Computed values

We ran r2SCAN+rVV10 on C₁₅H₂₀ClNO₃ (P-1) and found that its hull distance is 199 meV per atom, its cohesive energy is 4.65 eV/atom and its D_calc is 1.47 g/cm³.
We ran r2SCAN+rVV10 with HSE06 band edges on lithium incorporated on the lead sublattice in PbNa₂I₄ (Cmmm) (remark: further charges may be stable) and found that its 0–0 transition energy for electron capture starting from charge state 0 is 2.87 eV, its Franck–Condon relaxation energy on electron trapping by the 0 charge state is 1.06 eV, its mean phonon energy ħω for electron capture at q = 0 is 15 meV, its lower bound on the Huang–Rhys factor S for electron capture in charge state 0 is 70.5, its classical barrier for electron capture by multiphonon emission at a center of charge 0 is 0.78 eV and its luminescence band maximum for radiative capture of an electron by the defect with charge 0 is 1.82 eV.
When aluminum incorporated on the tin sublattice in Sn₂TeS₃ (C2/m) (4i site at (0.25, 0, 0.5)) is calculated with r2SCAN+rVV10 with HSE06 band edges, the 0–0 transition energy for electron capture starting from charge state 0 is 0.66 eV, the Franck–Condon relaxation energy on electron trapping by the 0 charge state is 0.28 eV, the mean phonon energy ħω for electron capture at q = 0 is 24 meV, the lower bound on the Huang–Rhys factor S for electron capture in charge state 0 is 12.0, the classical barrier for electron capture by multiphonon emission at a center of charge 0 is 0.12 eV and the luminescence band maximum for radiative capture of an electron by the defect with charge 0 is 0.38 eV.
We ran r2SCAN+rVV10 on AgMgSnSe4 (Imma) and found that its silver electric field gradient (V_zz) is 4.39 ×10²¹ V/m², its η of the EFG at Ag is 0.90, its magnesium electric field gradient (V_zz) is 0.53 ×10²¹ V/m², its η of the EFG at Mg is 0.46, its magnitude of e²qQ/h at the Mg site is 2.53 MHz and its highest nuclear quadrupole resonance frequency of magnesium is 0.732 MHz.
When ThTe (110) on a cubic GeTe (100) substrate is calculated with r2SCAN+rVV10, the shortest interatomic distance across the interface is 3.11 Å and the interface dipole (ID) is -1.56 eV.
When Pt₆Rh₂Mo (P4₂/mnm) is calculated with r2SCAN, the ε_2^inter(0.5 eV) is 125, the ε_2^inter(0.75 eV) is 86, the ε_2^inter(1 eV) is 88, the ε_2^inter(1.25 eV) is 85, the ε_2^inter(1.5 eV) is 64 and the ε_2^inter(2 eV) is 40.
When P63/mmc VP(10-10) on P21/c Ba2Bi2O5(100) is calculated with r2SCAN+rVV10, the shortest interatomic distance across the interface is 1.68 Å and the interface dipole (ID) is 1.85 eV.
We ran SevenNet-l3i5 (machine-learned potential) on Co₇Ag (P-6m2) and found that its stiffness matrix element C44 is 44.66 GPa, its VRH Poisson's ratio is 0.387, its polycrystalline longitudinal sound velocity is 5.176 km/s, its transverse acoustic velocity v_T in polycrystalline form is 2.221 km/s and its Θ_D (elastic) is 326.4 K.